At the PET-OMAD-S (machine-learned potential) level, orthorhombic MgLiN shows a unit cell volume (12 atoms) of 124.6 Å³.
At the HISS level, NbSb4 in C2/c shows a conventional cell volume of 547.3 Å³, a number of atoms in the cell of 20 and a volume per atom of 27.36 Å³.
At the PET-OMat-S (machine-learned potential) level, C in Fd-3m shows a volume of the unit cell of 45.65 Å³ and a number of atoms in the cell of 8.
At the rVV10 level, C10H24N2O4 in C2/m shows a unit cell volume of 678.1 Å³, a number of atoms in the cell of 80 and a volume per atom of 8.477 Å³.
According to MACE-MPA-0 (machine-learned potential), Y2ZrSiO7 in Cm has a unit cell volume (Z = 2) of 331.6 Å³.
According to DFT (r2SCAN), InIrSr2C in P4/mmm, No. 123 has a volume of the conventional unit cell of 119.7 Å³ and a number of formula units Z of 1.
At the PBE+D3(BJ) level, W3NbS8 in P-6m2, No. 187 shows a conventional cell volume (12 atoms) of 211.9 Å³.
According to AM05, Li4OI2 in I4/mmm, No. 139 has a unit cell volume of 260.6 Å³ and a number of formula units Z of 2.
At the DFT (r2SCAN) level, PbSeO3 in P41, No. 76 shows a unit cell volume of 323.6 Å³ and a number of atoms in the cell of 20.
According to hybrid DFT (HSE06), WBi2O6 in Aea2, No. 41 has a unit cell volume (36 atoms) of 508.3 Å³ and a volume per atom of 14.12 Å³.
At the DFT-PBEsol level, Ca2Zn3S5 in R3m shows a unit cell volume (hexagonal axes) of 689.8 Å³ and a number of atoms in the cell of 30.
At the r2SCAN+rVV10 level, Pb2KSbCl8 in P2/m, No. 10 shows a unit cell volume of 373.8 Å³, a number of atoms in the cell of 12 and a volume per atom of 31.15 Å³.
According to DFT (r2SCAN), PdLi3 in Fm-3m, No. 225 has a cell volume of 231.5 Å³ and a number of formula units Z of 4.
According to DFT (r2SCAN), LaLi3As2 in P-3m1, No. 164 has a volume of the conventional unit cell (6 atoms) of 115.6 Å³.
At the GFN1-xTB (tight binding) level, GeSi7 in P-4m2, No. 115 shows a unit cell volume of 178.0 Å³ and a number of atoms in the cell of 8.
At the r2SCAN+rVV10 level, Sn2Mg5 in P42/mnm, No. 136 shows a unit cell volume of 339.9 Å³, a number of formula units Z of 2 and a volume per atom of 24.28 Å³.
According to hybrid DFT (HSE06), Al6Be5Si5As16 in P-4, No. 81 has a unit cell volume of 1306 Å³ and a number of atoms in the cell of 64.
At the DFT-PBEsol level, Al5Pt in C2/m, No. 12 shows a volume of the unit cell of 183.9 Å³ and a number of atoms in the cell of 12.
At the DFT (r2SCAN) level, Pd5Ni3 in P4/mmm, No. 123 shows a unit cell volume of 107.6 Å³ and a number of formula units Z of 1.
At the PET-OMAD-S+D3(BJ) (machine-learned potential) level, Al3Ga5TeSe7 in P3m1, No. 156 shows a unit cell volume (16 atoms) of 378.4 Å³ and a volume per atom of 23.65 Å³.
According to PBE+D3(BJ), Zn2SSe in P-4m2, No. 115 has a unit cell volume of 84.03 Å³ and a number of formula units Z of 1.
At the r2SCAN+rVV10 level, In2Lu4O9 in P-3c1, No. 165 shows a unit cell volume of 396.9 Å³, a number of formula units Z of 2 and a volume per atom of 13.23 Å³.
According to DFT (r2SCAN), CrHg8Ag16Si7O32 in P1, No. 1 has a conventional cell volume (Z = 1) of 918.4 Å³ and a volume per atom of 14.35 Å³.
According to DFT (r2SCAN), La2Rh3Ge in R-3m has a cell volume (hexagonal axes, 18 atoms) of 341.6 Å³ and a volume per atom of 18.98 Å³.
According to SevenNet-l3i5 (machine-learned potential), Pd5AgV2 in I4/mmm, No. 139 (remark: not the ground state) has a cell volume (16 atoms) of 242.6 Å³ and a volume per atom of 15.16 Å³.
According to DFT (r2SCAN), AlPd2Nb in P63/mmc, No. 194 has a conventional cell volume (8 atoms) of 128.9 Å³.
According to DFT-PBEsol, BaNi2Ge in P63/mmc has a volume of the conventional unit cell of 159.6 Å³ and a number of atoms in the cell of 8.
According to MACE-MPA-0 (machine-learned potential), GaAu2CoSc4 in R-3m, No. 166 has a unit cell volume (hexagonal axes, 24 atoms) of 444.0 Å³ and a volume per atom of 18.50 Å³.
At the HSEsol level, Mg4Cu8Ge4SbTe15 in Cm, No. 8 shows a volume of the unit cell (64 atoms) of 1769 Å³.
According to AM05, hcp K in P63/mmc has a unit cell volume of 125.2 Å³ and a number of atoms in the cell of 2.
According to vdW-DF2, PbSnSeTe in P2/m has a unit cell volume (8 atoms) of 287.7 Å³.
According to DFT-PBE, EuCuO2 in R-3m has a cell volume (hexagonal axes, Z = 3) of 202.3 Å³.